DFT results

MnPo (F-43m)
functional: r2SCAN+rVV10
formation energy: -0.23 eV per atom

La2Be2GeO7 (P-421m), free holes
functional: r2SCAN + spin-orbit coupling
highest power factor over relaxation time (300 K): 5.6 ×10¹⁰ W/(m K² s)
highest power factor over relaxation time (600 K): 9.5 ×10¹⁰ W/(m K² s)
highest power factor over relaxation time (900 K): 11 ×10¹⁰ W/(m K² s)

Sr2TiNbO6 (I4/m)
functional: r2SCAN
formation energy: -3.34 eV per atom

Ag2CdSiTeSe3 (Cm)
functional: HSE06 + spin-orbit coupling
undoped Seebeck coefficient with scattering by density of states (900 K): -639 μV/K

RbLiAl2Cl8 (R-3)
functional: r2SCAN + spin-orbit coupling
r2SCAN gap with the coupling: 6.36 eV

V3Si2O8 (Cmce)
functional: r2SCAN+U+rVV10
magnetic moment: 0.00 μB per atom

Ca0.875La0.125VO3 (Pnma), chemically disordered alloy
functional: r2SCAN+U
volume: 10.9 Å³ per atom

Mg4Ir2B3 (C2/m)
functional: r2SCAN
permittivity at 633 nm (ε1): 2.6
permittivity at 633 nm (ε2): 12

La4P2Te (R-3m)
functional: r2SCAN+rVV10
states at Fermi level with spin-orbit coupling: 0.47 per eV per atom

TaBr2Cl2 (Immm)
functional: r2SCAN+rVV10
energy above hull: 0.0 meV/atom
cohesive energy: 4.14 eV/atom
density: 5.15 g/cm³
formation energy with spin-orbit coupling: -1.346 eV/atom

PtCu3 (I4/mmm)
functional: r2SCAN
states at the Fermi level: 0.31 per eV per atom

La4InGe2 (I-42d)
functional: r2SCAN
colour CIELAB (L*): 75
colour CIELAB (a*): 0.00
colour CIELAB (b*): 4
colour CIELAB (C*): 4

C6H2N14O4 (P21/c)
functional: r2SCAN+rVV10 shifted to the HSE06 gap
refractive index at 589 nm (at 39° from a): 1.74
refractive index at 589 nm (along b): 1.89
refractive index at 589 nm (at 27° from c): 2.12

CsKZn2P2 (P-3m1)
functional: GW (G₀W₀@r2SCAN)
calculated band gap: 1.44 eV

CdTl2SnPo4 (I-42m)
functional: r2SCAN+rVV10
electron mass (in the ab plane): 0.16 m_e
electron mass (along c): 0.12 m_e

CeSn3 (Pm-3m), (100) surface, ending in half a plane of CeSn over 2 Sn
functional: r2SCAN
tensile surface stress averaged over directions: 0.8 N/m